Q: What does PET-OMat-S (machine-learned potential) give for Cu₂SnTe₃ in Imm2?
A: The volume of the unit cell is 352.8 Å³ and the number of formula units Z is 2.